DFT results

Y₆AuSe₅ (C2/m, #12) | r2SCAN (remark: metallic, and in good metals electrons carry most of the heat) | Pugh ratio (K/G): 1.63 | vl: 4.52 km s⁻¹ | transverse acoustic velocity: 2.63 km s⁻¹ | mean sound speed: 2.92 km s⁻¹ | ΘD: 299 K | κL,min: 0.64 W/m·K
YPd₂Ga (P6₃/mmc, #194) | r2SCAN | number of 4d electrons per yttrium atom in filled states: 1.9 | Y 4d-band center vs. EF (occupied states): -2.61 eV | number of 4d electrons per palladium atom in filled states: 9.3 | Pd 4d-band center vs. EF (occupied states): -3.43 eV | number of 4s electrons per gallium atom in filled states: 1.2 | Ga 4s-band center vs. EF (occupied states): -6.79 eV
P4̄m2 InGaP₂(100) [zincblende (110)]/F4̄3m InP(110) heterointerface | r2SCAN+rVV10 with dielectric-dependent hybrid r2SCAN band edges (remark: not checked against measurements) | valence-band offset (film minus the substrate): 0.01 eV | conduction-band offset (film minus the substrate): 0.37 eV
InAl₅As₃Sb₃ (P3m1, #156) | r2SCAN | volume: 27.1 Å³ per atom